Calculated properties

formula  symmetry  system  method  remark  result
GaInO<sub>4</sub>Zn  P2/m, monoclinic  Zn-N pair (Zn<sub>Ga</sub>–N<sub>O</sub>), modeled as an ordered alloy  HSE06  the host may rearrange around N_O–Zn_Ga(+2)  net spin moment (charge +2) 2 μB
KYO2  P63/mmc  -  r2SCAN  -  energy above hull 0.0 meV/atom; cohesive energy 5.67 eV/atom; density 4.15 g/cm³
C<sub>17</sub>H<sub>17</sub>BrO<sub>3</sub>  P-1, triclinic  -  r²SCAN+rVV10 shifted to the HSE06 gap  -  refractive index at long wavelengths 1.71; electronic permittivity 2.93; refractive index at 589 nm 1.74; birefringence at long wavelengths 0.225; birefringence at 589 nm 0.254; Abbe number 33
SeTeW(10-13) slab  P6<sub>3</sub>mc, hexagonal  -  r²SCAN+rVV10  may be polar  surface energy 0.9 J/m2
InPd<sub>4</sub>SnZn<sub>2</sub>  P4/mmm, tetragonal  -  r2SCAN  metallic, and in good metals electrons carry most of the heat  bulk over shear modulus 5.07; longitudinal sound speed 4.22 km/s; transverse sound speed 1.67 km/s; mean sound speed 1.89 km/s; Debye temperature 224 K; minimum lattice thermal conductivity 0.67 W/(m K)
ZrRhSn  P-62c  (0001) surface, ending in half a plane of Rh over Zr3Rh  r2SCAN  -  work function 3.7 eV
Ba2Mg2B2TeO10  Cmce  -  r2SCAN  -  vibrational free energy (50 K) 83 meV/atom; vibrational free energy (100 K) 81 meV/atom; vibrational free energy (200 K) 73 meV/atom; vibrational free energy (298 K) 57 meV/atom; vibrational free energy (600 K) -23 meV/atom; vibrational free energy (1000 K) -181 meV/atom
Ca<sub>3</sub>Ni<sub>2</sub>Sb<sub>4</sub>Zn<sub>2</sub>  P-3m1, trigonal  -  r2SCAN  -  volume 24 Å³/atom
I-42d CuAlSe<sub>2</sub>(110)/F-43m SiGe(110)  -  -  r²SCAN+rVV10  -  work of separation 1.74 J/m²; shortest distance across 2.31 Å
BaMg<sub>2</sub>Sb<sub>4</sub>Sr<sub>3</sub>  Cm, monoclinic  -  PBEsol  -  volume 34 Å³/atom
O<sub>7</sub>W<sub>2</sub>Y<sub>2</sub>  C2/m, monoclinic  -  r²SCAN+U  -  rms displacement at 298 K (O, a) 0.078 Å; rms displacement at 298 K (O, b) 0.076 Å; rms displacement at 298 K (O, c) 0.076 Å
CLa<sub>2</sub>N<sub>6</sub>Si<sub>4</sub>  Pnma, orthorhombic  -  HSE06  -  calculated band gap 3.4 eV